DFT results

With DFT-r2SCAN, we obtain for Cr2O8Zr (No. 31) a stiffness matrix element C44 of 52.4 GPa, a stiffness matrix element C55 of 19.9 GPa and a stiffness matrix element C66 of 8.3 GPa.
Calculations on CNiO4 (No. 4) with r2SCAN+U yield a stiffness matrix element C46 of -1.3 GPa.
With DFT-r2SCAN, we obtain for HfB (Cmcm) a stiffness matrix element C11 of 408 GPa, a stiffness matrix element C12 of 118 GPa, a stiffness matrix element C13 of 91.8 GPa, a stiffness matrix element C22 of 356 GPa, a stiffness matrix element C23 of 89.8 GPa and a stiffness matrix element C33 of 474 GPa.
Calculations on PtSnO4 (I41md) with DFT-r2SCAN yield a stiffness matrix element C11 of 456 GPa, a stiffness matrix element C12 of 28.8 GPa, a stiffness matrix element C13 of 170 GPa, a stiffness matrix element C33 of 498 GPa, a stiffness matrix element C44 of 102 GPa and a stiffness matrix element C66 of 20.6 GPa.
With DFT-r2SCAN, we obtain for C3N2Zr8 (No. 12) a stiffness matrix element C11 of 332 GPa, a stiffness matrix element C12 of 85.4 GPa, a stiffness matrix element C13 of 80.5 GPa, a stiffness matrix element C22 of 327 GPa, a stiffness matrix element C23 of 79.7 GPa and a stiffness matrix element C33 of 302 GPa.
Calculations on FeSi2Ta2 (No. 12) with DFT-r2SCAN yield a stiffness matrix element C11 of 380 GPa, a stiffness matrix element C12 of 172 GPa, a stiffness matrix element C13 of 103 GPa, a stiffness matrix element C22 of 317 GPa, a stiffness matrix element C23 of 131 GPa and a stiffness matrix element C33 of 409 GPa.
Calculations on Bi4N3PSr12 (No. 229) with r2SCAN+rVV10 yield a stiffness matrix element C11 of 102 GPa, a stiffness matrix element C12 of 15.7 GPa and a stiffness matrix element C44 of 31.5 GPa.
With DFT-r2SCAN, we obtain for S8Sc6Zr (No. 225) a stiffness matrix element C11 of 222 GPa, a stiffness matrix element C12 of 32.2 GPa and a stiffness matrix element C44 of 42.6 GPa.
With DFT-r2SCAN, we obtain for Ag3Mg2O6Sb (No. 151) a stiffness matrix element C11 of 194 GPa, a stiffness matrix element C12 of 59.8 GPa, a stiffness matrix element C13 of 62.1 GPa, a stiffness matrix element C33 of 396 GPa, a stiffness matrix element C44 of 12.0 GPa and a stiffness matrix element C15 of 0.2 GPa.
With DFT-r2SCAN, we obtain for BaSrPdF6 (Aea2) a stiffness matrix element C44 of 20.7 GPa, a stiffness matrix element C55 of 20.1 GPa and a stiffness matrix element C66 of 27.3 GPa.
With r2SCAN+rVV10, we obtain for C6H4CuN4O2 (No. 14) a stiffness matrix element C44 of 16.6 GPa, a stiffness matrix element C55 of 8.9 GPa, a stiffness matrix element C66 of 11.3 GPa, a stiffness matrix element C15 of -3.0 GPa, a stiffness matrix element C25 of 3.9 GPa and a stiffness matrix element C35 of -3.1 GPa.
With DFT-r2SCAN, we obtain for In2SnSr8 (No. 12) a stiffness matrix element C11 of 33.0 GPa, a stiffness matrix element C12 of 12.0 GPa, a stiffness matrix element C13 of 10.3 GPa, a stiffness matrix element C22 of 44.5 GPa, a stiffness matrix element C23 of 14.5 GPa and a stiffness matrix element C33 of 37.3 GPa.
Calculations on La2N2Te (No. 15) with DFT-r2SCAN yield a stiffness matrix element C11 of 137 GPa, a stiffness matrix element C12 of 53.3 GPa, a stiffness matrix element C13 of 54.9 GPa, a stiffness matrix element C22 of 94.3 GPa, a stiffness matrix element C23 of 40.9 GPa and a stiffness matrix element C33 of 135 GPa.
With DFT-r2SCAN, we obtain for Lu2O5Ti (No. 15) a stiffness matrix element C11 of 306 GPa, a stiffness matrix element C12 of 138 GPa, a stiffness matrix element C13 of 128 GPa, a stiffness matrix element C22 of 282 GPa, a stiffness matrix element C23 of 78.6 GPa and a stiffness matrix element C33 of 227 GPa.
Calculations on AuIn4Mg5 (No. 123) with DFT-r2SCAN yield a stiffness matrix element C11 of 73.9 GPa, a stiffness matrix element C12 of 31.2 GPa, a stiffness matrix element C13 of 47.6 GPa, a stiffness matrix element C33 of 61.0 GPa, a stiffness matrix element C44 of 15.6 GPa and a stiffness matrix element C66 of 28.9 GPa.
Calculations on C12H8CuN6O7 (No. 15) with r2SCAN+rVV10 yield a stiffness matrix element C11 of 31.4 GPa, a stiffness matrix element C12 of 16.2 GPa, a stiffness matrix element C13 of 20.5 GPa, a stiffness matrix element C22 of 28.3 GPa, a stiffness matrix element C23 of 14.9 GPa and a stiffness matrix element C33 of 35.7 GPa.